Task: estimate the an independent-particle absorption spectrum (r2SCAN, shifted to r2SCAN+rVV10's gap) result for AuSiP (R3m) (gap: own, wavelength: 589, thickness: 500).
Answer: theoretical optical absorption edge minus bandgap 0.17 eV, real refractive index (589 nm) 3.94 and birefringence value (Δn) at λ = 589 nm 0.437

Task: estimate the an independent-particle absorption spectrum (r2SCAN+rVV10, shifted to HSE06's gap) result for BeAl<sub>2</sub>SiN<sub>4</sub> (I-42m).
Answer: theoretical optical absorption edge minus bandgap 1.37 eV, birefringence value (Δn) at λ = 589 nm 0.003 and real refractive index (589 nm) 2.05

Task: estimate the an independent-particle absorption spectrum (r2SCAN, shifted to HSE06's gap) result for Ba<sub>2</sub>HfO<sub>4</sub> (I4/mmm) (gap: HSE06, wavelength: 589, thickness: 500).
Answer: theoretical optical absorption edge minus bandgap 0.41 eV, real refractive index (589 nm) 2.00 and birefringence value (Δn) at λ = 589 nm 0.041